{"formula": "Sn₂Ru₇ReSc₆", "sg": "No. 166", "xc": "r2SCAN", "remark": "the magnetic order is undecided", "total magnetization [μB per formula unit]": 0.76}
{"formula": "AlFeBi₂O₆", "sg": "No. 123", "xc": "PBEsol", "remark": "another spin order may be lower", "total magnetization [μB per formula unit]": 1.27}
{"formula": "Ru₂Ba₃P₄", "sg": "No. 4", "xc": "r2SCAN", "total magnetization [μB per formula unit]": 0.00}
{"formula": "TlPdGd", "sg": "No. 189", "xc": "r2SCAN", "total magnetization [μB per formula unit]": 7.46}